DFT results

Crystal	Symmetry	Functional	Result
Ni6GaSn	P4/mmm	r2SCAN	energy above hull 9 meV/atom; cohesive energy 4.45 eV/atom; states at Fermi level 0.42 per eV per atom; unenhanced Sommerfeld coefficient 7.92 mJ/(mol K²); density 9.49 g/cm³; formation energy with spin-orbit coupling -0.197 eV/atom
Ir2TiSn	I4/mmm	r2SCAN	energy above hull 37 meV/atom; cohesive energy 6.20 eV/atom; states at Fermi level 0.15 per eV per atom; unenhanced Sommerfeld coefficient 1.36 mJ/(mol K²); density 14.55 g/cm³; formation energy with spin-orbit coupling -0.626 eV/atom
LaRh2Cu3	P6/mmm	r2SCAN	energy above hull 79 meV/atom; cohesive energy 4.70 eV/atom; states at Fermi level 0.82 per eV per atom; unenhanced Sommerfeld coefficient 11.58 mJ/(mol K²); density 9.27 g/cm³
Zr4Co3Ga16	P4/mmm	r2SCAN	energy above hull 36 meV/atom; cohesive energy 3.99 eV/atom; states at Fermi level 0.34 per eV per atom; unenhanced Sommerfeld coefficient 18.6 mJ/(mol K²); density 7.53 g/cm³
CoAl2Si2	C2/m	r2SCAN	energy above hull 75 meV/atom; cohesive energy 4.46 eV/atom; states at Fermi level 0.26 per eV per atom; unenhanced Sommerfeld coefficient 3.10 mJ/(mol K²); density 4.03 g/cm³
Hf2MoFe5B2	P4/mbm	r2SCAN	energy above hull 186 meV/atom; cohesive energy 5.62 eV/atom; states at Fermi level 0.30 per eV per atom; unenhanced Sommerfeld coefficient 7.0 mJ/(mol K²); density 10.82 g/cm³; formation energy with spin-orbit coupling -0.222 eV/atom
Ga2VO4	Imma	r²SCAN+U	energy above hull 49 meV/atom; states at Fermi level 0.04 per eV per atom; unenhanced Sommerfeld coefficient 0.70 mJ/(mol K²); density 5.78 g/cm³
SrIn3	P63/mmc	r2SCAN	energy above hull 57 meV/atom; cohesive energy 2.68 eV/atom; states at Fermi level 0.57 per eV per atom; unenhanced Sommerfeld coefficient 5.40 mJ/(mol K²); density 6.20 g/cm³
KTc(PO4)2	R-3	r2SCAN	energy above hull 38 meV/atom; cohesive energy 5.19 eV/atom; states at Fermi level 0.10 per eV per atom; unenhanced Sommerfeld coefficient 2.9 mJ/(mol K²); density 3.25 g/cm³
MnPd6In5	Cmmm	r2SCAN	energy above hull 5 meV/atom; cohesive energy 3.88 eV/atom; states at Fermi level 0.32 per eV per atom; unenhanced Sommerfeld coefficient 9.1 mJ/(mol K²); density 10.29 g/cm³
Sc3Al4	Immm	r2SCAN	energy above hull 35 meV/atom; cohesive energy 4.24 eV/atom; states at Fermi level 0.51 per eV per atom; unenhanced Sommerfeld coefficient 8.47 mJ/(mol K²); density 2.99 g/cm³
YPdGa3	Pnma	r2SCAN	energy above hull 48 meV/atom; cohesive energy 4.04 eV/atom; states at Fermi level 0.36 per eV per atom; unenhanced Sommerfeld coefficient 4.25 mJ/(mol K²); density 7.25 g/cm³
MnPt5	P-62m	r2SCAN	energy above hull 101 meV/atom; cohesive energy 5.53 eV/atom; states at Fermi level 1.36 per eV per atom; unenhanced Sommerfeld coefficient 19.32 mJ/(mol K²); density 18.74 g/cm³; formation energy with spin-orbit coupling -0.245 eV/atom
ThOs2Si2	I4/mmm	r2SCAN	energy above hull 0.0 meV/atom; cohesive energy 7.13 eV/atom; states at Fermi level 0.49 per eV per atom; unenhanced Sommerfeld coefficient 5.80 mJ/(mol K²); density 12.75 g/cm³; formation energy with spin-orbit coupling -0.818 eV/atom
Mg2Co3Cu	R-3m	r2SCAN	energy above hull 71 meV/atom; cohesive energy 3.56 eV/atom; states at Fermi level 0.66 per eV per atom; unenhanced Sommerfeld coefficient 9.36 mJ/(mol K²); density 5.94 g/cm³
Y2CF	P2/m	r2SCAN	energy above hull 56 meV/atom; cohesive energy 5.97 eV/atom; states at Fermi level 0.12 per eV per atom; unenhanced Sommerfeld coefficient 1.16 mJ/(mol K²); density 4.80 g/cm³